At the DFT-PBEsol level, sphalerite-type cadmium(II) selenide shows a unit-cell volume (8 atoms) of 225.9 Å³.